Calculated properties

Sc2MgMnC (P4/mmm, No. 123) by r²SCAN → energy above hull (E_hull) 23 meV/atom, cohesive energy 4.46 eV/atom, total density of states (TDOS) at EF 0.60 per eV per atom, unrenormalized Sommerfeld coefficient γ0 7.10 mJ/(mol K²), density 3.54 g/cc
Pd5AuP2 (Immm, No. 71) by r²SCAN → energy above hull (E_hull) 35 meV/atom, cohesive energy 4.25 eV/atom, total density of states (TDOS) at EF 0.39 per eV per atom, unrenormalized Sommerfeld coefficient γ0 7.44 mJ/(mol K²), density 10.54 g/cc, E_form (SOC) -0.404 eV/atom
Mg4InGa3 (P4/mmm, No. 123) by r²SCAN → energy above hull (E_hull) 64 meV/atom, cohesive energy 2.32 eV/atom, total density of states (TDOS) at EF 0.29 per eV per atom, unrenormalized Sommerfeld coefficient γ0 5.52 mJ/(mol K²), density 4.41 g/cc
ScNb2Co9 (R-3m, No. 166) by r²SCAN → energy above hull (E_hull) 37 meV/atom, cohesive energy 5.03 eV/atom, total density of states (TDOS) at EF 1.02 per eV per atom, unrenormalized Sommerfeld coefficient γ0 29.0 mJ/(mol K²), density 8.19 g/cc
Zr2NiP (P21/m, No. 11) by r²SCAN → energy above hull (E_hull) 0.0 meV/atom, cohesive energy 5.94 eV/atom, total density of states (TDOS) at EF 0.59 per eV per atom, unrenormalized Sommerfeld coefficient γ0 5.60 mJ/(mol K²), density 6.77 g/cc
NaTaN2 (I-42d, No. 122) by r2SCAN, harmonic → upper-to-lower edge frequency ratio of the lowest phonon band gap (r2SCAN, 1 if no gap) 1.12, phonon zero-point energy computed with the r2SCAN functional 65.7 meV/atom, harmonic vibrational entropy at 298 K from r2SCAN 90.4 J/(mol K)
Bi3Pt3O11 (Pn-3, No. 201) by r²SCAN → energy above hull (E_hull) 0.0 meV/atom, cohesive energy 4.24 eV/atom, total density of states (TDOS) at EF 0.35 per eV per atom, unrenormalized Sommerfeld coefficient γ0 13.9 mJ/(mol K²), density 11.07 g/cc, E_form (SOC) -0.924 eV/atom
Sr3NiFe2O9 (P-3m1, No. 164) by r2SCAN+U → energy above hull (E_hull) 34 meV/atom, total density of states (TDOS) at EF 0.22 per eV per atom, unrenormalized Sommerfeld coefficient γ0 8.0 mJ/(mol K²), density 5.69 g/cc